Ca2AgAu intermetallic in Amm2 by GGA-PBEsol -> Hill-averaged Poisson ratio 0.318, isotropic aggregate V_P 3.359 km s⁻¹, polycrystalline transverse sound velocity 1.735 km s⁻¹, elastic-constant Debye temperature T_D 197.7 K
barium scandium titanium oxide (Ba2ScTiO6) in Fm-3m by GGA-PBEsol -> Hill-averaged Poisson ratio 0.267, isotropic aggregate V_P 6.763 km s⁻¹, polycrystalline transverse sound velocity 3.815 km s⁻¹, elastic-constant Debye temperature T_D 532.1 K
barium tin germanide (Ba2SnGe) in Amm2 by GGA-PBEsol -> Hill-averaged Poisson ratio 0.272, isotropic aggregate V_P 3.173 km s⁻¹, polycrystalline transverse sound velocity 1.776 km s⁻¹, elastic-constant Debye temperature T_D 180.1 K
Mg3AuN in Pm-3m by HSE -> Hill-averaged Poisson ratio 0.254, isotropic aggregate V_P 5.099 km s⁻¹, polycrystalline transverse sound velocity 2.929 km s⁻¹, elastic-constant Debye temperature T_D 390.0 K
YGe3 in Pm-3m by LDA -> Hill-averaged Poisson ratio 0.321, isotropic aggregate V_P 4.455 km s⁻¹, polycrystalline transverse sound velocity 2.286 km s⁻¹, elastic-constant Debye temperature T_D 287.2 K